{"compound": "tetragonal NaFeI4", "space_group": "I-4", "method": "HSE06", "average volume per atom [Å^3/atom]": 49}
{"compound": "Fe3Pt4Ag", "space_group": "P4/mmm", "method": "r2SCAN", "volumetric mass density [g/cm3]": 15.13, "E_hull (compound itself excluded from the hull) [meV per atom]": 14, "cohesive energy [eV atom⁻¹]": 5.22, "Fermi-level density of states [per eV per atom]": 0.61}
{"compound": "orthorhombic Ba4Ag3In", "space_group": "Pmm2", "method": "r2SCAN", "C11 [GPa]": 29.4, "C12 [GPa]": 19.1, "C13 [GPa]": 17.2, "C22 [GPa]": 42.3, "C23 [GPa]": 15.6, "C33 [GPa]": 30.6}
{"compound": "palmierite (potassium lead sulfate)", "system": "vanadium atom occupying a Pb lattice site", "method": "r²SCAN with HSE06 band edges", "remark": "further charges may be stable", "zero-phonon line (ZPL) for electron capture at q = +1 [eV]": 3.37, "lattice relaxation energy for electron capture by the +1 charge state [eV]": 1.54, "⟨ħω⟩ (e⁻ capture, initial q = +1) [meV]": 82, "lower bound on the HR factor for electron capture at charge +1": 18.9, "luminescence band maximum for radiative capture of an electron by the defect with charge +1 [eV]": 1.83}
{"compound": "NaTl4Br3I2", "space_group": "C2/m", "method": "PET-MAD-S 1.6 (machine-learned potential)", "average volume per atom [Å^3/atom]": 38}
{"compound": "monoclinic PbAuF5", "space_group": "C2/c", "method": "r²SCAN+rVV10", "6s orbital population per Pb atom (occupied states)": 1.9, "DOS-weighted average of E − E_VBM over occupied Pb 6s states [eV]": -4.41, "6p orbital population per Pb atom (occupied states)": 0.6, "DOS-weighted average of E − E_VBM over occupied Pb 6p states [eV]": -3.26, "5d orbital population per Au atom (occupied states)": 8.7, "DOS-weighted average of E − E_VBM over occupied Au 5d states [eV]": -3.81}
{"compound": "C12H6F2N2O4Zn", "space_group": "Fdd2", "method": "r²SCAN+rVV10", "C44 [GPa]": 3.0, "C55 [GPa]": 23.2, "C66 [GPa]": 7.6}
{"compound": "monoclinic K2CeBiS4", "space_group": "P2/m", "method": "r²SCAN+rVV10", "energy above hull (E_hull) [meV per atom]": 1, "cohesive energy [eV atom⁻¹]": 4.18, "volumetric mass density [g/cm3]": 4.21, "DFT+SOC formation energy [eV atom⁻¹]": -1.505}
{"compound": "Pb2Sn2SeTe3", "space_group": "R3m", "method": "HSE06", "calculated direct gap E_g,dir [eV]": 0.468}
{"compound": "orthorhombic La2CoRhSi6", "space_group": "Amm2", "method": "r2SCAN", "formation energy [eV atom⁻¹]": -0.7}
{"compound": "Ni2IrPt2", "space_group": "R-3m", "method": "r2SCAN", "magnetic polarization J [T]": 0.52, "spin polarization of the density of states at the Fermi level [%]": -63}
{"compound": "Cu2HgSiTe3S", "space_group": "Cm", "method": "r²SCAN+rVV10", "volumetric mass density [g/cm3]": 6.34, "E_hull (compound itself excluded from the hull) [meV per atom]": 45, "cohesive energy [eV atom⁻¹]": 3.25}
{"compound": "tetragonal Y8Ge5Te", "space_group": "I-4", "method": "r2SCAN", "principal component of the electric field gradient at the tellurium site [×10²¹ V/m²]": 8.40, "tellurium electric field gradient (EFG) asymmetry parameter": 0.00}
{"compound": "Rb3TeS2", "space_group": "P-62m", "method": "r2SCAN", "r2SCAN band gap before spin-orbit correction [eV]": 0.78}
{"compound": "trigonal lutetium trihydride", "space_group": "P-3c1", "system": "Zr_{Lu}, sublattice concentration 1/6", "method": "PBEsol", "substitution energy E_sub [eV]": 0.6}
{"compound": "hexagonal dipotassium disulfide", "space_group": "P63/mmc", "method": "AFQMC", "cohesive energy [eV atom⁻¹]": 3.039}
{"compound": "monoclinic SrBiSe3", "space_group": "C2/m", "method": "r²SCAN+rVV10", "ratio of bulk modulus to shear modulus": 2.75, "longitudinal wave velocity [km/s]": 3.01, "speed of sound (transverse waves) [km/s]": 1.49, "mean sound velocity v_m [km/s]": 1.67, "Debye characteristic temperature [K]": 157, "lower limit of lattice thermal conductivity [W m⁻¹ K⁻¹]": 0.33}
{"compound": "tetragonal ordered Mg0.75Zn0.25O", "space_group": "P4/mmm", "system": "-3% strain applied along the [100] axis", "method": "PET-MAD-S 1.6 (machine-learned potential)", "E(ε) − E(0) [meV per atom]": 8.507, "tension-positive uniaxial stress [GPa]": -9.966}
{"compound": "tetragonal perovskite PbVO3", "method": "HSE06", "largest magnitude of the magnetisation integrated over one V-centred atomic sphere [μ_B]": 0.71}
{"compound": "SrCaSi2P4", "space_group": "I-4", "method": "r²SCAN shifted to the HSE06 gap", "long-wavelength limit of the optical refractive index n_∞": 2.90, "optical dielectric constant": 8.41, "index of refraction n for 589 nm light": 3.22, "birefringence in the long-wavelength limit": 0.216, "birefringence at a wavelength of 589 nm": 0.245, "direct absorption edge (α = 1 μm⁻¹) [eV]": 2.79}
{"compound": "silicon-III", "system": "+3.6% strain along the [001] axis, no transverse cell relaxation", "method": "LDA", "E(ε) − E(0) [meV per atom]": 13.06, "tension-positive uniaxial stress [GPa]": 6.499}
{"compound": "LiZnPO4", "space_group": "Pna21", "system": "at 600 K", "method": "r2SCAN", "lattice thermal conductivity along the a axis [W m⁻¹ K⁻¹]": 2.9, "lattice contribution to the b-axis thermal conductivity [W m⁻¹ K⁻¹]": 3.6, "lattice part of the thermal conductivity along c [W m⁻¹ K⁻¹]": 3.4}
{"compound": "Sr2NiCu", "system": "(10-10) film, about 7 Å thick (on the ordered crystal's own axes)", "method": "LDA", "calculated E_gap [eV]": 0.0}
{"compound": "orthorhombic YNiSi", "space_group": "Pnma", "method": "r2SCAN", "C44 [GPa]": 91.5, "C55 [GPa]": 71.4, "C66 [GPa]": 64.6}
{"compound": "brenkite (Ca2(CO3)F2)", "method": "r²SCAN, harmonic", "highest phonon frequency calculated with r2SCAN [cm⁻¹]": 1569, "lowest phonon frequency at cell-doubling wave vectors from r2SCAN (negative values denote imaginary modes) [cm⁻¹]": 23, "r2SCAN first phonon gap ω_top/ω_bottom (no gap = 1)": 1.6}
{"compound": "tetragonal NaAlSiO4", "space_group": "I-4", "method": "PBEsol", "remark": "without LO-TO splitting", "highest-frequency Γ mode without LO–TO splitting [cm⁻¹]": 962}
{"compound": "HfTi2Zn", "space_group": "P4/mmm", "method": "HSE06", "lowest optical-branch frequency at the BZ center (negative for an imaginary mode) [cm⁻¹]": 123.3}
{"compound": "tetragonal YRuZnSi2", "space_group": "I-4m2", "method": "PBEsol", "elastic stiffness constant C33 [GPa]": 220.1, "elastic stiffness constant C44 [GPa]": 73.16, "direction-averaged ω_p [eV]": 3.613, "in-plane Drude plasma frequency [eV]": 3.301, "c-axis Drude plasma frequency [eV]": 4.167, "direction-averaged resistivity scaling figure of merit (ρ_0λ) [10⁻¹⁶ Ω m²]": 13.25}
{"compound": "trigonal MgHgSeTe", "space_group": "P3m1", "method": "PBEsol", "lowest optical-branch frequency at the BZ center (negative for an imaginary mode) [cm⁻¹]": 18.14}
{"compound": "PtP2(100)/Te(10-10) heterostructure", "method": "r²SCAN+rVV10 with HSE06 band edges", "VBO (PtP2 − Te) [eV]": -0.596, "CBO (PtP2 − Te) [eV]": 0.749}
{"compound": "perovskite YRuO3", "system": "biaxial ε_∥ = +2.4%, (010) plane", "method": "PBEsol", "average volume per atom [Å^3/atom]": 11}
{"compound": "Ba3SiO5", "space_group": "I4/mcm", "system": "neutral Si vacancy, Si-rich", "method": "r2SCAN", "formation enthalpy [eV]": 13.0}